First-principles data

r²SCAN with HSE06 band edges run on CaZn3O4 (Cm), Ni on Zn's site, site 2a at 0.24 0 0.89 (remark: further charges may be stable) finished: zero phonon line (hole capture at charge 0) = 1.60 eV, relaxation energy (hole capture at charge 0) = 0.69 eV, mean phonon energy (hole capture at charge 0) = 54 meV, lower bound on the Huang Rhys factor (hole capture at charge 0) = 12.8, emission peak if radiative (hole capture at charge 0) = 0.91 eV
r²SCAN+rVV10 run on CPONCl₂ (P2₁/c) finished: energy above hull = 266 meV/atom, cohesive energy = 4.26 eV/atom, density = 1.99 g/cm³
vdW-DF-C09 run on InGa₂Al₂P₅ (I4̄m2) finished: computed smallest direct gap = 1.281 eV
PET-OMat-S (machine-learned potential) run on Ta8Sn (I4/mmm) (remark: without LO-TO splitting) finished: highest zone-center phonon = 167 cm⁻¹
rSCAN run on BeHg₃S₄ (P4̄3m), pressurized to 2 GPa finished: electron effective mass = 0.12 electron masses
r²SCAN+rVV10 run on La₇BBr₁₂ (R3̄) finished: volume = 33.7 Å³ per atom
r²SCAN run on LuCuHfS₄ (P4₁22) finished: shear modulus = 38 GPa, Young's modulus = 99 GPa
r²SCAN run on NiAgAs₂ (P3̄m1) finished: mean Bader charge (Ni) = 0.07 e, mean Bader charge (Ag) = 0.21 e, mean Bader charge (As) = -0.14 e
r²SCAN run on L12 Cu₃Au (Pm3̄m), (110) surface plane, terminated by half a plane of Cu over CuAu finished: work function = 4.60 eV
r²SCAN run on MnPd3Al2 (P4/mmm) finished: shear modulus = 52.7 GPa, Young's modulus = 142 GPa, Poisson ratio = 0.35, density = 8.18 g/cm³, hydrostatic bulk modulus = 153 GPa, universal anisotropy index = 2.5
HSE06 run on B5AlSb3As3 (P3m1) finished: computed band gap = 0.00 eV
PBEsol run on HfSnO₄ (P2₁/m) finished: computed band gap = 2.89 eV
r²SCAN+D3(BJ)-ATM+SOC run on Sn₂GeS₃Se₃ (P3m1), neutral interstitial Sn (Snᵢ), 36-atom supercell, referenced to the pure elements (remark: doubtful: it includes the strain energy of another functional's geometry) finished: formation energy = -0.07 eV
r²SCAN run on Ca2RhAl3 (P63/mmc), (10-10) surface finished: work function = 2.90 eV
r²SCAN+rVV10 run on AgCdAsTe₃ (Cc) finished: electrons per atom (filled shells, As 4p) = 3.1, band centre from the valence band top (filled shells, As 4p) = -3.80 eV, electrons per atom (filled shells, Te 5s) = 1.9, band centre from the valence band top (filled shells, Te 5s) = -11.03 eV, electrons per atom (filled shells, Te 5p) = 4.5, band centre from the valence band top (filled shells, Te 5p) = -2.56 eV
r²SCAN+U run on MnNbO3 (P-1) finished: rms displacement at 298 K (O, a) = 0.078 Å, rms displacement at 298 K (O, b) = 0.079 Å, rms displacement at 298 K (O, c) = 0.084 Å
r²SCAN run on La₂Ir₂Al (C2/c) finished: mean Bader basin volume (La) = 21.9 Å³, mean Bader basin volume (Ir) = 28.1 Å³, mean Bader basin volume (Al) = 11.9 Å³
r²SCAN run on La₄Pt₂In₅ (P2/m) finished: shear modulus = 24.6 GPa, Young's modulus = 64.8 GPa, Poisson ratio = 0.32, density = 8.30 g/cm³, hydrostatic bulk modulus = 58.4 GPa, universal anisotropy index = 0.84
HSE06 run on (H3O)AsF6 (P-1) finished: computed band gap = 7.95 eV
r²SCAN run on HfNbNi₂Si₄ (P4mm) finished: volume = 14.2 Å³ per atom
r²SCAN with HSE06 band edges run on Sr₄Cu₂O₇ (P2₁/c), O monovacancy (V_{O}), at (0.0, 0.51, 0.77) on a 4e lattice site (remark: further charges may be stable) finished: emission width at 300 K (hole capture at charge 0) = 0.32 eV
PBEsol on HSE06 bands with spin–orbit coupling run on Mg4Te3Se (P-4m2), holes finished: drift mobility at 300 K = 33 cm²/(V s), weighted mobility at 300 K = 25 cm²/(V s), diffusion coefficient at 300 K = 0.85 cm²/s, momentum relaxation time at 300 K = 18 fs, acoustic branches share of resistance to nearest 5 percent = 5, conductivity mass at 300 K = 0.99 m_e
PBEsol run on LiSr₂BiO (P4/mmm) finished: formation energy = -1.60 eV per atom
r²SCAN with HSE06 band edges run on Sr2InTaO6 (P21/c), Sn on In's site (remark: further charges may be stable) finished: transition level above valence band (+1/-1) = 4.70 eV, transition level below conduction band (+1/-1) = 1.15 eV